Computed values

With DFT-r2SCAN, we obtain for Zr2TaC2 [C2/m] a unit cell volume of 295.0 Å³ and a number of atoms in the cell of 20. With r²SCAN+rVV10, we obtain for CuGeLuSe4 [Imma, orthorhombic] a unit cell volume of 646.0 Å³ and a number of formula units Z of 4. With DFT-PBEsol, we obtain for B2Ir3La [P6/mmm, hexagonal] a cell volume V (6 atoms) of 81.89 Å³ and a volume per atom of 13.65 Å³. Calculations on BiNi6O8 [Fm-3m, cubic] with DFT-r2SCAN yield a unit cell volume (60 atoms) of 616.8 Å³. Calculations on Ag2Cu4Pt [R3m, rhombohedral] with DFT-PBEsol yield a unit cell volume (hexagonal axes, 21 atoms) of 284.9 Å³. Calculations on As6Ga7P [R3m, rhombohedral] with DFT-r2SCAN yield a conventional cell volume (hexagonal axes, 42 atoms) of 939.6 Å³ and a volume per atom of 22.37 Å³. Calculations on AlIn2P2Sb [Cm, monoclinic] with DFT-r2SCAN yield a unit cell volume (Z = 2) of 318.6 Å³. Calculations on AlB2-type B2Ti with DFT-r2SCAN yield a volume of the unit cell (3 atoms) of 25.62 Å³ and a volume per atom of 8.539 Å³. Calculations on ZnGa2SiAs3P [Cm] with DFT-PBEsol yield a conventional cell volume (16 atoms) of 340.6 Å³ and a volume per atom of 21.29 Å³. Calculations on As2CoO7 [C2, monoclinic] with r²SCAN+U yield a unit cell volume (Z = 2) of 223.2 Å³. With DFT-PBEsol, we obtain for LuN2Sc [C2/m, monoclinic] a volume of the conventional unit cell (Z = 6) of 290.0 Å³. Calculations on ZrVSb [I4/mmm] with DFT-PBEsol yield a cell volume (12 atoms) of 227.6 Å³ and a volume per atom of 18.97 Å³. With DFT-r2SCAN, we obtain for BaO8SnV2 [C2/m, monoclinic] a cell volume of 380.4 Å³ and a number of formula units Z of 2. With DFT-HSE06, we obtain for AlGaN4Sc2 [P3m1, trigonal] a volume of the unit cell (8 atoms) of 100.5 Å³. With r²SCAN+D3(BJ), we obtain for Se5Te3W4 [Cm, monoclinic] a volume of the conventional unit cell of 539.7 Å³, a number of atoms in the cell of 24 and a volume per atom of 22.49 Å³. Calculations on Pd4Cu3In2 [C2/m] with DFT-r2SCAN yield a cell volume V (18 atoms) of 268.6 Å³ and a volume per atom of 14.92 Å³. With Stillinger-Weber (force field), we obtain for CdHgSe4Zn2 [R3m, rhombohedral] a cell volume (hexagonal axes) of 604.3 Å³, a number of formula units Z of 3 and a volume per atom of 25.18 Å³. With DFT-r2SCAN, we obtain for AsGaInSb [Pmm2, orthorhombic] a unit-cell volume of 114.8 Å³, a number of formula units Z of 1 and a volume per atom of 28.69 Å³. With DFT-r2SCAN, we obtain for Ca2Ru3O10 [C2/m] a unit cell volume (30 atoms) of 372.5 Å³ and a volume per atom of 12.42 Å³. Calculations on CoNiSi4 [R-3m, rhombohedral] with GFN1-xTB (tight binding) yield a unit-cell volume (hexagonal axes, Z = 6) of 511.6 Å³ and a volume per atom of 14.21 Å³. With DFT-r2SCAN, we obtain for HgInLaS3 [Cmcm, orthorhombic] a volume of the unit cell (Z = 4) of 681.0 Å³ and a volume per atom of 28.37 Å³. Calculations on AuPSr [P-6m2, hexagonal] with DFT-PBEsol yield a cell volume V (Z = 3) of 202.4 Å³. With DFT-PBEsol, we obtain for AsCo2Ni2Pd [Cmcm, orthorhombic] a cell volume of 288.0 Å³ and a number of atoms in the cell of 24. Calculations on SiSn [P-3m1, trigonal] with MACE-MPA-0 (machine-learned potential) yield a cell volume V of 328.9 Å³ and a number of formula units Z of 6. Calculations on GeHfSiZr [Pmmm, orthorhombic] with DFT-PBE yield a cell volume V (4 atoms) of 74.73 Å³. Calculations on Hf3Ni [Cmcm, orthorhombic] with PET-OMat-S (machine-learned potential) yield a unit cell volume of 308.0 Å³ and a number of formula units Z of 4. Calculations on AlGaO3 [Cm, monoclinic] with AM05 yield a unit cell volume of 201.4 Å³, a number of formula units Z of 4 and a volume per atom of 10.07 Å³. With PET-OMat-S (machine-learned potential), we obtain for AsGaIn2Sb2 [Imm2, orthorhombic] a cell volume V of 383.0 Å³ and a number of formula units Z of 2. With DFT-HSE06, we obtain for Mn3NSn [Cmcm, orthorhombic] (remark: doubtful: it relaxed to a cell whose proportions differ from the given one's by over 8%) a unit-cell volume of 326.8 Å³, a number of formula units Z of 4 and a volume per atom of 16.34 Å³. Calculations on CdN2Si [I-42d, tetragonal] with vdW-DF2 yield a unit cell volume of 202.5 Å³ and a number of formula units Z of 4. Calculations on As2Ta [C2/m, monoclinic] with DFT-PBEsol yield a unit cell volume (Z = 4) of 212.3 Å³. Calculations on Lu3NiGa2In2Ge [Amm2] with DFT-PBEsol yield a conventional cell volume (18 atoms) of 346.0 Å³.